Simulation summary

| formula | space group | system | theory | band gap by G0W0 from r2SCAN [eV] | least direct gap within one spin by G0W0 from r2SCAN [eV] | splitting of the conduction edge between the spins by G0W0 from r2SCAN [eV] | splitting of the valence edge between the spins by G0W0 from r2SCAN [eV] |
|---|---|---|---|---|---|---|---|
| trigonal In₂VTe₄ | P3̄m1 | start: r²SCAN | G0W0@r2SCAN | 0.57 | 0.68 | 0.00 | 0.00 |
| monoclinic Sr₂BiFeO₆ | P2₁/c | start: r²SCAN | G0W0@r2SCAN | 1.28 | 1.29 | 0.00 | 0.00 |